Calculated properties

- Al4MnGd in No. 51: r2SCAN magnetic moment per atom 0.9 μB per atom
- (110)-oriented CuNi3Fe2 surface in No. 123, 7.0 Å film: N12 magnetic moment per atom 1.1 μB per atom
- Ag2CoLa8 in No. 12: r2SCAN magnetic moment per atom 0.0 μB per atom
- Ag3BaSi in No. 129: r2SCAN magnetic moment per atom 0.0 μB per atom
- Al3CoIr2 in No. 123: LDA magnetic moment per atom 0.0 μB per atom
- Rh2Y3Si2 in No. 57: r2SCAN magnetic moment per atom 0.1 μB per atom
- HgAg2GeTe2S2 in No. 5: r2SCAN+rVV10 magnetic moment per atom 0.0 μB per atom
- Pd2CoFeAs2 in No. 115: BLYP magnetic moment per atom 0.1 μB per atom
- α-CrSr2O4, spins parallel: r2SCAN-L magnetic moment per atom 0.3 μB per atom
- Li6CuB4O10 in P-1: r2SCAN magnetic moment per atom 0.0 μB per atom
- Pt5V in No. 65: r2SCAN magnetic moment per atom 0.2 μB per atom
- CoVO3 in P-1: r2SCAN+U magnetic moment per atom 0.0 μB per atom
- RhBaSbF in No. 129: r2SCAN magnetic moment per atom 0.1 μB per atom
- Cu2GaBSe4 in I-4: r2SCAN magnetic moment per atom 0.0 μB per atom
- GaPdAgF6 in No. 102: r2SCAN magnetic moment per atom 0.0 μB per atom
- NpPaNa2Te4 in No. 10: r2SCAN+rVV10 magnetic moment per atom 0.0 μB per atom